Simulation summary

Q: What does DFT-r2SCAN give for Sr<sub>2</sub>ScPd<sub>3</sub>As<sub>4</sub> (strontium scandium palladium arsenide) (P-4m2, #115)?
A: The electron occupation of the 3d subshell per scandium atom is 1.9, the occupied Sc 3d band center relative to the Fermi level is -2.07 eV, the electron occupation of the 4d subshell per palladium atom is 9.3, the occupied Pd 4d band center relative to the Fermi level is -3.27 eV, the electron occupation of the 4s subshell per arsenic atom is 1.7 and the occupied As 4s band center relative to the Fermi level is -11.17 eV.